Calculated properties

calcium metagermanate wollastonite (P-1), La on the Ca site, site 2i at 0.26 0.43 0.71, in the growth that favours it most / r²SCAN with HSE06 band edges / formation energy at the VBM for charge state +1 -3.32 eV / formation energy at the VBM for charge state -1 6.07 eV
Cu6 Nb1 Te8 V1 (P-42m), missing Cu atom, site 2f at 0.5 0 0.5, in the growth that favours it most / r²SCAN+rVV10 with HSE06 band edges / formation energy at the VBM for charge state 0 1.09 eV / formation energy at the VBM for charge state -1 1.16 eV
Ca4 Mg1 N6 Si2 (Fddd), H at an interstitial site, in the growth that favours it most / r²SCAN with HSE06 band edges / formation energy at the VBM for charge state +1 -0.63 eV / formation energy at the VBM for charge state -1 3.88 eV
B1 Ca3 O3 Sb1 (P6_3/mmc), missing Ca atom, site 4f at 1/3 2/3 0.61, in the growth that favours it most / r²SCAN with HSE06 band edges (remark: further charges may be stable) / formation energy at the VBM for charge state -1 2.54 eV / formation energy at the VBM for charge state -2 3.66 eV
andalusite (Al2SiO5), missing Al atom, site 4e at 0 0 0.24, in the growth that favours it most / r²SCAN with HSE06 band edges / formation energy at the VBM for charge state +2 4.53 eV / formation energy at the VBM for charge state 0 6.47 eV / formation energy at the VBM for charge state -2 9.87 eV / formation energy at the VBM for charge state -3 14.15 eV
2H-copper scandium oxide, H at an interstitial site, in the growth that favours it most / r²SCAN with HSE06 band edges / formation energy at the VBM for charge state +1 0.43 eV / formation energy at the VBM for charge state 0 1.67 eV / formation energy at the VBM for charge state -1 3.75 eV
SnGe3O8 (Immm), Ge vacancy, site 2b at 0 0.5 0.5, in the growth that favours it most / r²SCAN with HSE06 band edges (remark: further charges may be stable) / formation energy at the VBM for charge state -4 15.51 eV
Pr2(HPO3)3·H2O (P2_1/c), C on the O site, site 4e at 0.34 0.12 0.8, in equilibrium with the phases into which the crystal would decompose / r²SCAN with HSE06 band edges / formation energy at the VBM for charge state +4 -5.16 eV / formation energy at the VBM for charge state +3 -2.57 eV / formation energy at the VBM for charge state +1 1.10 eV / formation energy at the VBM for charge state 0 4.19 eV / formation energy at the VBM for charge state -1 9.28 eV / formation energy at the VBM for charge state -2 13.42 eV
Bi3 La1 Mg3 (R-3), interstitial Bi, in the growth that favours it most / r²SCAN+rVV10 with HSE06 band edges (remark: further charges may be stable) / formation energy at the VBM for charge state +3 0.29 eV / formation energy at the VBM for charge state +2 0.77 eV / formation energy at the VBM for charge state +1 1.53 eV / formation energy at the VBM for charge state 0 2.23 eV / formation energy at the VBM for charge state -2 3.80 eV
cubic gallium phosphide, Ni on the Ga site, in the growth that favours it most / r²SCAN with HSE06 band edges (remark: further charges may be stable) / formation energy at the VBM for charge state 0 1.67 eV / formation energy at the VBM for charge state -1 2.33 eV / formation energy at the VBM for charge state -2 3.96 eV / formation energy at the VBM for charge state -3 6.20 eV
Y3CuGeS7 (P63), Y on Cu's site, in the growth that favours it most / r²SCAN with HSE06 band edges (remark: further charges may be stable) / formation energy at the VBM for charge state +2 -0.41 eV / formation energy at the VBM for charge state 0 4.07 eV
2H β-copper(I) thiocyanate, O on the N site, in equilibrium with the phases into which the crystal would decompose / r²SCAN with HSE06 band edges / formation energy at the VBM for charge state +1 0.78 eV / formation energy at the VBM for charge state 0 1.36 eV / formation energy at the VBM for charge state -1 2.91 eV
α-germanium telluride (R3m), B on the Te site, in the growth that favours it most / r²SCAN+rVV10 with HSE06 band edges / formation energy at the VBM for charge state 0 3.13 eV / formation energy at the VBM for charge state -1 3.13 eV / formation energy at the VBM for charge state -2 3.13 eV / formation energy at the VBM for charge state -3 3.14 eV
Ge1 O8 Si3 (P3_221), N on the O site, site 6c at 0.06 0.85 0.56, in the growth that favours it most / r²SCAN with HSE06 band edges (remark: further charges may be stable) / formation energy at the VBM for charge state 0 3.12 eV / formation energy at the VBM for charge state -1 6.74 eV
Aurivillius-phase strontium bismuth tantalate (Cmc2_1), N on the O site, site 8b at 0.16 0.32 0.48, in the growth that favours it most / r²SCAN with HSE06 band edges (remark: further charges may be stable) / formation energy at the VBM for charge state +3 -2.18 eV / formation energy at the VBM for charge state +2 0.02 eV / formation energy at the VBM for charge state +1 2.13 eV / formation energy at the VBM for charge state 0 3.79 eV / formation energy at the VBM for charge state -1 5.27 eV
Ca3Al2As4 (C2/c), O on As's site, site 8f at 0.15 0.09 0.94, in the growth that favours it most / r²SCAN with HSE06 band edges (remark: further charges may be stable) / formation energy at the VBM for charge state +1 0.77 eV / formation energy at the VBM for charge state 0 2.05 eV / formation energy at the VBM for charge state -1 3.19 eV